Simulation summary

Crystal	Space group	Functional	Remark	Result
Sr2LuRuO6 (strontium lutetium ruthenium oxide)	P4/mmm, no. 123	r2SCAN meta-GGA	not the ground state	net magnetisation 2.71 μB per formula unit
Y4O5S	P-3m1, no. 164	HSE06 hybrid DFT	-	total spin moment 0.00 μB per formula unit